When Mg7Zn3Ni5O15 [P1] is calculated with HSE (remark: the magnetic order is undecided), the total spin moment per formula unit is 0.00 μB.

We ran HSEsol on W4Cu6S11 [P3m1] and found that its magnetic moment per formula unit is 0.00 μB.